First-principles data

[r2SCAN+rVV10] Sr2Au2Bi3 (C2/m): C11 = 79.6 GPa, C12 = 41.8 GPa, C13 = 40.5 GPa, C22 = 73.7 GPa, C23 = 42.8 GPa, C33 = 94.0 GPa
[r2SCAN+rVV10] Rb3ZnBr5 (Pnma): C44 = 7.2 GPa, C55 = 8.4 GPa, C66 = 8.9 GPa
[r²SCAN] monoclinic lanthanum silver nitride La4Ag2N (C2/m): C11 = 62.7 GPa, C12 = 44.6 GPa, C13 = 46.0 GPa, C22 = 68.7 GPa, C23 = 44.5 GPa, C33 = 88.7 GPa
[r2SCAN+rVV10] orthorhombic Sr3InBi3 intermetallic (Pnma): C44 = 19.9 GPa, C55 = 21.3 GPa, C66 = 21.2 GPa
[r2SCAN+rVV10] orthorhombic As2S3 (Pnma): C44 = 27.2 GPa, C55 = 13.9 GPa, C66 = 3.8 GPa
[r2SCAN+rVV10] triclinic C16H14ClNO3S (P1): C11 = 15.1 GPa, C12 = 9.6 GPa, C13 = 10.0 GPa, C22 = 21.1 GPa, C23 = 8.9 GPa, C33 = 26.7 GPa
[r²SCAN] orthorhombic Sc8Ru2Ag intermetallic (Imm2): C11 = 107 GPa, C12 = 64.2 GPa, C13 = 61.8 GPa, C22 = 125 GPa, C23 = 66.7 GPa, C33 = 137 GPa
[r2SCAN+rVV10 and r2SCAN] gamma-In2Se3: C11 = 48.6 GPa, C12 = 23.1 GPa, C13 = 16.8 GPa, C33 = 41.4 GPa, C44 = 14.4 GPa
[r²SCAN] monoclinic MgZn3Ga intermetallic (P21/m): C44 = 30.2 GPa, C66 = 31.6 GPa, C15 = -13.5 GPa, C35 = -14.3 GPa
[r²SCAN] monoclinic Y2RhGa intermetallic (P21/m): C46 = 1.2 GPa
[r2SCAN+rVV10] spinel MgSe4Tm2: C11 = 80.3 GPa, C12 = 51.6 GPa, C44 = 29.4 GPa
[r²SCAN] ZrTaCo (Fmmm): C11 = 284 GPa, C12 = 114 GPa, C13 = 110 GPa, C22 = 279 GPa, C23 = 172 GPa, C33 = 249 GPa
[r²SCAN] monoclinic CoAl3 intermetallic (C2/m): C44 = 95.0 GPa, C55 = 90.8 GPa, C66 = 86.9 GPa, C15 = -19.8 GPa, C25 = -13.8 GPa, C35 = -6.8 GPa
[r²SCAN] orthorhombic Y3Pt3InSn2 intermetallic (Amm2): C11 = 139 GPa, C12 = 97.8 GPa, C13 = 96.1 GPa, C22 = 193 GPa, C23 = 68.7 GPa, C33 = 197 GPa
[r²SCAN] orthorhombic BaMgO7Te2 (Ama2): C44 = 27.5 GPa, C55 = 57.6 GPa, C66 = 34.5 GPa
[r2SCAN+rVV10] hexagonal hafnium sulfide HfS2 (P63/mmc) (remark: elastically unstable): C11 = 139 GPa, C12 = 25.4 GPa, C13 = 4.4 GPa, C33 = 27.0 GPa, C44 = -4.3 GPa